When Ba$_2$ZnSbN (No. 11) is calculated with r2SCAN+rVV10, the CBM effective mass is 0.80 m_e.
We ran r2SCAN+rVV10 on KZnGaCl4 (P21/m) and found that its CBM effective mass is 0.78 m_e.
We ran DFT (r2SCAN) on MgBePbSiAs4 (C2) and found that its CBM effective mass is 0.20 m_e.
We ran r2SCAN+rVV10 on K3Y2NpTe6 (C2/m) and found that its CBM effective mass is 0.51 m_e.
We ran r2SCAN+rVV10 on OsCl$_3$F (No. 51) and found that its CBM effective mass is 3.50 m_e.
We ran DFT (r2SCAN) on LiAgZn2F6 (lithium silver zinc fluoride) (No. 15) and found that its CBM effective mass is 0.57 m_e.
When MgS (No. 160) is calculated with DFT (r2SCAN), the CBM effective mass is 0.29 m_e.
When Ba3Er4O9 (R32) is calculated with DFT (r2SCAN), the CBM effective mass is 0.96 m_e.